crystal & space group & theory & remark & result & observed \\
\hline
triclinic Tl2NiGeO5 & P-1 & r2SCAN+U & - & largest site-resolved magnetic moment 1.68 μ_B; Js 0.00 T; energy change from FM to the most stable non-FM ordering -1 meV per magnetic atom & - \\
monoclinic La7B & P21/m & DFT-r2SCAN & - & largest site-resolved magnetic moment 0.36 μ_B; Js 0.00 T; modulus of the electron spin polarization P(EF) 2 % & - \\
Ni2Pt3 & P4/m & DFT-r2SCAN & - & largest site-resolved magnetic moment 0.98 μ_B; Js 0.49 T; modulus of the electron spin polarization P(EF) 60 %; energy change from FM to the most stable non-FM ordering 33 meV per magnetic atom & - \\
trigonal Ti3Cu4Al2 & P-3m1 & DFT-r2SCAN & the magnetic order is undecided & largest site-resolved magnetic moment 0.72 μ_B; Js 0.00 T; modulus of the electron spin polarization P(EF) 0.00 %; energy change from FM to the most stable non-FM ordering -2 meV per magnetic atom & - \\
orthorhombic La4SiO2 & Cmcm & r2SCAN+rVV10 & the magnetic order is undecided & largest site-resolved magnetic moment 0.08 μ_B; Js 0.06 T; modulus of the electron spin polarization P(EF) 13 % & - \\
MnAl & Pmma & DFT-r2SCAN & - & largest site-resolved magnetic moment 3.27 μ_B; Js 0.00 T; modulus of the electron spin polarization P(EF) 0.00 %; energy change from FM to the most stable non-FM ordering -38 meV per magnetic atom & MnAl (phase not stated): saturation magnetisation 0.704 T; MnAl (τ, P4/mmm): ordered moment 1.94 μB (for Mn) \\
MnPdBe & P4/mmm & DFT-r2SCAN & - & largest site-resolved magnetic moment 3.72 μ_B; Js 0.00 T; modulus of the electron spin polarization P(EF) 0.00 %; energy change from FM to the most stable non-FM ordering -26 meV per magnetic atom & - \\
triclinic PrAl22O34 & P1 & DFT-r2SCAN & 4f moments left out & largest site-resolved magnetic moment 0.19 μ_B; Js 0.00 T; energy change from FM to the most stable non-FM ordering -6 meV per magnetic atom & - \\
tetragonal SrRu2O4 & P42/mmc & DFT-r2SCAN & - & largest site-resolved magnetic moment 1.11 μ_B; Js 0.00 T; energy change from FM to the most stable non-FM ordering -6 meV per magnetic atom & - \\
hexagonal ScB & P-6m2 & DFT-r2SCAN & the magnetic order is undecided & largest site-resolved magnetic moment 0.46 μ_B; Js 0.14 T; modulus of the electron spin polarization P(EF) 8 %; energy change from FM to the most stable non-FM ordering 1 meV per magnetic atom & - \\
orthorhombic Nb4MnC2 & Cmcm & DFT-r2SCAN & - & largest site-resolved magnetic moment 2.56 μ_B; Js 0.00 T; modulus of the electron spin polarization P(EF) 0.00 %; energy change from FM to the most stable non-FM ordering -16 meV per magnetic atom & - \\
hexagonal ScCr3As3 & P63/mmc & r2SCAN+rVV10 & the magnetic order is undecided & largest site-resolved magnetic moment 3.16 μ_B; Js 0.33 T; modulus of the electron spin polarization P(EF) 41 % & - \\